Q: What does r²SCAN give for Y6GeAs5 (C2/m, monoclinic)?
A: The orbital-resolved DOS at EF for Y 4d (eV⁻¹ per Y atom) is 0.20, the orbital-resolved DOS at EF for Ge 4s (eV⁻¹ per Ge atom) is 0.002, the orbital-resolved DOS at EF for Ge 4p (eV⁻¹ per Ge atom) is 1.23, the orbital-resolved DOS at EF for As 4s (eV⁻¹ per As atom) is 0.002 and the orbital-resolved DOS at EF for As 4p (eV⁻¹ per As atom) is 0.25.

Task: estimate the Boltzmann equation in PET-MAD, on a structure that the potential relaxed and DFT didn't result for ZnF2 (Pbcn, orthorhombic) (temperature: 300, grain: 20).
Answer: directionally averaged lattice contribution to the thermal conductivity at 300 K (MLFF + BTE) 5.12 W/mK, κL along the highest-κL direction (BTE, MLIP, 300 K) 5.68 W/mK, Boltzmann-transport lattice thermal conductivity κl along the poorest-conducting direction at 300 K from a machine-learned force field 4.71 W/mK, MLIP-based Boltzmann-transport lattice thermal conductivity anisotropy (highest/lowest direction) at 300 K 1.21, isotropic average of κl at 300 K in the absence of isotopic disorder (MLFF-based Boltzmann transport calculation) 5.16 W/mK and mean ratio of phonon linewidth to phonon frequency at 300 K from the Boltzmann equation with MLIP force constants 3.32 %

Q: What does GGA-PBEsol give for Rb2Li2ThO4 (C2/m)?
A: The softest optical mode frequency at q = 0 (negative if unstable) is 52.43 cm^-1, the mean clamped-ion dielectric constant is 3.327 and the long-wavelength refractive index n∞ averaged over polarisation directions is 1.824.

Q: What does LDA give for Al3PSb2 (Imm2)?
A: The formation enthalpy is -0.3 eV/atom.

Q: What does r2SCAN+U give for CsCdPuCl6 (Imma, orthorhombic)?
A: The magnetic moment at the Pu site is 4.72 μ_B.

Q: What does r²SCAN give for VCo4Pt (P6/mmm, hexagonal)?
A: The absorptive part of the interband relative permittivity at 3 eV is 19 and the absorptive part of the interband relative permittivity at 5 eV is 5.5.

Q: What does r2SCAN+rVV10 with HSE06 band edges give for ML MoSSe (Se side down) supported on TaN(100) (remark: this method failed a lab check: a barrier's change between two contacts, against spectra)?
A: The ΦBn is 0.453 eV and the ΦBp is 1.49 eV.

Task: estimate the r²SCAN result for Zr8CuAl2 (P4/mmm).
Answer: absorptive part of the interband relative permittivity at 3 eV 15 and absorptive part of the interband relative permittivity at 5 eV 6.9

Task: estimate the r²SCAN result for Ca2CuAu6 (P-3m1, trigonal).
Answer: electric field gradient Vzz at Ca 0.58 ×10²¹ V/m², asymmetry parameter of the electric field gradient at Ca 0.00, size of the Ca NMR quadrupolar coupling CQ 0.574 MHz, highest nuclear quadrupole resonance frequency of calcium 0.123 MHz, electric field gradient Vzz at Cu -3.08 ×10²¹ V/m² and asymmetry parameter of the electric field gradient at Cu 0.00

Task: estimate the HSE06 + spin-orbit coupling result for Ag2CdSiTe2Se2 (C2, monoclinic).
Answer: undoped Seebeck coefficient α at 600 K (scattering rate ∝ DOS) -994 uV/K and undoped Seebeck coefficient α at 900 K (scattering rate ∝ DOS) -658 uV/K

Q: What does PET-MAD-S 1.6 (machine-learned potential) give for LaRu2SiAs (I4mm, tetragonal)?
A: The softest optical mode frequency at q = 0 (negative if unstable) is 96.41 cm^-1.

Task: estimate the HSE result for La3FeBi (R3m, rhombohedral).
Answer: volume 29 Å^3/atom

Q: What does r2SCAN+rVV10 give for Ag2MgSiSe4 (I-42m)?
A: The √⟨u_c²⟩ of Se at 298 K is 0.134 Å and the Se RMS displacement ⊥ c at 298 K is 0.145 Å.

Task: estimate the r2SCAN+rVV10 shifted to the HSE06 gap result for C3HF6KO4S2 (C2/c, monoclinic).
Answer: E_onset (direct absorption, α = 1/μm) 6.65 eV, calculated energy difference ΔE (absorption onset minus band gap) 0.07 eV, E_onset (direct absorption, α = 10/μm) 6.69 eV, direct-transition absorption coefficient α(589 nm) 0.00 per μm and ideal solar cell efficiency for a 0.5 μm thick absorber with direct absorption only 0.0 %

Task: estimate the LDA result for LiYBr4 (C2/m, monoclinic) (remark: doubtful).
Answer: effective mass of electrons 1.03 m₀

Q: What does r²SCAN give for BaAu2Zn2 (I4/mmm)?
A: The calculated E_gap is 0.0 eV.